Mg4ZnSe5 (R3m) by SevenNet-l3i5 (machine-learned potential) => unit-cell volume (hexagonal axes) 790.7 Å³, number of formula units Z 3, volume per atom 26.36 Å³
NaAu3S2 (C2/m) by PBE => unit-cell volume (24 atoms) 595.5 Å³
Zr2W3TiC6 (P4mm) by PET-OMat-S (machine-learned potential) => unit-cell volume 134.5 Å³, number of formula units Z 1
LaPd7P2 (I4/mmm) by r2SCAN => unit-cell volume 333.0 Å³, number of formula units Z 2